First-principles data

CaCu2Ga2Sr [P-3m1, trigonal]; HSE06; unit cell volume (6 atoms): 136.0 Å³